formula & symmetry & theory & atomic volume [Å3/atom] \\
\hline
Fe4GaGe3 & R3 & r2SCAN & 13.0 \\